{"formula": "Rb3Sb2Br9", "sg": "P2_1/c", "xc": "r²SCAN+rVV10 shifted to the HSE06 gap", "photon energy hν at the 1 per micron onset of direct absorption [eV]": 2.88, "calculated E_onset − Eg [eV]": 0.13, "photon energy hν at the 10 per micron onset of direct absorption [eV]": 3.05, "coefficient of direct absorption for 589 nm light [per μm]": 0.00, "ideal solar cell efficiency for a 0.5 μm thick absorber with direct absorption only [%]": 5.8}
{"formula": "BaYGe2", "sg": "Cmcm", "xc": "DFT (r2SCAN)", "maximum local magnetic moment [μ_B]": 0.09, "saturation magnetization [T]": 0.00, "absolute value of the spin polarization at EF [%]": 0.00}
{"formula": "Pt2Bi3Te", "sg": "P-3m1", "xc": "r²SCAN+rVV10", "real part ε1 of the complex permittivity for 633 nm light": -11, "imaginary relative permittivity (2nk) at 633 nm": 21}
{"formula": "LaYSiPoO4", "sg": "Pbcm", "xc": "DFT (r2SCAN)", "calculated E_gap [eV]": 1.91}
{"formula": "CsRbAu4P2", "sg": "I-4m2", "xc": "r²SCAN+rVV10", "unsigned quadrupole coupling constant (QCC) of Rb [MHz]": 12.6, "max. NQR freq. (Rb) [MHz]": 6.31}
{"formula": "NiTiMoO6", "sg": "Pbcn", "xc": "r²SCAN+U", "E_f [eV/atom]": -2.26}
{"formula": "PaNpO4", "sg": "R-3m", "xc": "DFT (r2SCAN)", "crystal binding energy relative to isolated atoms [eV/atom]": 7.55, "ρ_calc [g/cm3]": 10.75, "energy of formation including the spin-orbit interaction [eV/atom]": -3.830}
{"formula": "HfPdPtZn", "sg": "I-4m2", "xc": "DFT (r2SCAN)", "spectral reflectance R(λ) at 450 nm [%]": 52, "spectral reflectance R(λ) at 550 nm [%]": 51, "spectral reflectance R(λ) at 633 nm [%]": 52, "spectral reflectance R(λ) at 650 nm [%]": 53}
{"formula": "Na2LiAuSe2", "sg": "Ibam", "xc": "DFT (r2SCAN)", "nearest-neighbour Au–Se distance [angstrom]": 2.45, "nearest-neighbour Li–Se distance [angstrom]": 2.66, "nearest-neighbour Na–Se distance [angstrom]": 2.88}
{"formula": "AcNiSn2", "sg": "Cmcm", "xc": "DFT (r2SCAN)", "average Ac Bader charge [e]": 1.63, "average Ni Bader charge [e]": -0.62, "average Sn Bader charge [e]": -0.51}
{"formula": "La6SiAs2Se3", "sg": "C2/m", "xc": "r²SCAN+rVV10", "average Bader volume per La atom [Å³]": 23.4, "average Bader volume per Si atom [Å³]": 35.6, "average Bader volume per As atom [Å³]": 35.0, "average Bader volume per Se atom [Å³]": 34.3}
{"formula": "MnFeAl", "sg": "P4/nmm", "case": "(102) surface", "xc": "DFT (r2SCAN)", "work function Φ [eV]": 4.29}
{"formula": "GdCu2O4", "sg": "C2/c", "xc": "DFT (r2SCAN)", "largest spin magnetic moment in an atom-centered sphere [μ_B]": 6.89, "avg. spin splitting (VBM − 1 eV to VBM) [eV]": 0.030, "average spin splitting within 1 eV above the conduction band minimum [eV]": 0.066}
{"formula": "Ti4AuAlN2", "sg": "P-6m2", "xc": "DFT (r2SCAN)", "DOS(EF) [per eV per atom]": 0.49}
{"formula": "Gd2O2Te", "sg": "I4/mmm", "xc": "r²SCAN and PBEsol", "static dielectric constant": 24.1}
{"formula": "C13H11N3O5", "sg": "P2_1", "xc": "r²SCAN+rVV10", "m* of holes at 2° from the a-axis [m₀]": 11}
{"formula": "TbDyO2Se", "sg": "P3m1", "xc": "DFT (r2SCAN)", "remark": "4f levels left out", "E_above_hull [meV atom⁻¹]": 0.0, "ρ_calc [g/cm3]": 8.28}
{"formula": "Ca4Nb2O9", "sg": "P21/c", "case": "O vacancy, site 4e at 0.15 0.67 0.6, in the growth that favours it most", "xc": "r²SCAN with HSE06 band edges", "remark": "further charges may be stable; By its imaginary polar vibration the perfect crystal would distort at 0 K, and these numbers are for the undistorted form", "E_form (EF at midgap) [eV]": -1.53}
{"formula": "ordered Mg0.8Cd0.2Se", "sg": "P3m1", "xc": "r²SCAN+rVV10", "E_f [eV/atom]": -1.31}
{"formula": "PbI2/Sb2Te2Se van der Waals heterostructure", "xc": "r²SCAN+rVV10 with HSE06 band edges", "remark": "this method failed a lab check: barrier for holes", "barrier height for holes going from Sb2Te2Se to PbI2 [eV]": 1.600}
{"formula": "Sr2ZnSn2OS6", "sg": "P-42_1m", "case": "on the r2SCAN structure", "xc": "LC-ωPBE", "calculated minimum direct band gap [eV]": 8.19, "observed": "band gap = 3.52 eV (tetragonal)"}
{"formula": "Ge5AsTe4", "sg": "I4/mmm", "case": "(101) surface, ending in Te over Ge, Te, Ge, Te, Ge and Te", "xc": "r²SCAN+rVV10", "work function Φ [eV]": 4.70}
{"formula": "Pt6Zn2B", "sg": "Fm-3m", "xc": "DFT (r2SCAN)", "remark": "metallic, and in good metals electrons carry most of the heat", "K/μ": 4.07, "speed of sound (longitudinal) [km/s]": 4.19, "shear wave velocity [km/s]": 1.80, "average sound speed v_avg [km/s]": 2.04, "Debye temperature θD [K]": 250, "minimal lattice thermal conductivity (k_min) [W/m·K]": 0.74}
{"formula": "silicon aluminum calcium oxynitride glass (Si0.41Al0.38Ca0.21O0.64N0.64)", "xc": "r²SCAN+rVV10", "remark": "a learned potential made the glass; this method failed its lab check; its conductivities tend to be low", "κAF(100 K) [W/m·K]": 0.481, "κAF(150 K) [W/m·K]": 0.738, "κAF(200 K) [W/m·K]": 0.927, "κAF(250 K) [W/m·K]": 1.06, "κAF(400 K) [W/m·K]": 1.29, "κAF(500 K) [W/m·K]": 1.37}